Computed values

r2SCAN meta-GGA run on Gd6PdGa3 [#8] finished: net magnetic moment = 48.24 μB/formula unit
GGA-PBE run on Ni4ZnO5 [#71] (remark: other calculations of this phase find no net moment) finished: magnetic moment = 7.25 μB/formula unit
SCAN run on BaFe2SnO6 [R3] finished: net moment per formula unit = 0.01 μB
r2SCAN meta-GGA run on Na5B3O6(C2O4) [P-1] finished: total magnetic moment = 0.00 μB/formula unit